Calculated properties

YPd in Cmcm, +2.4% uniaxial strain along [010], other dimensions held
functional: MEAM (force field)
remark: without LO-TO splitting
highest zone-center phonon: 193 cm⁻¹

CdI2-type HfS2, point defect Ti_Hf, in the growth that favours it most
functional: r2SCAN+rVV10 with HSE06 band edges
formation energy with Fermi level in mid gap: 0.25 eV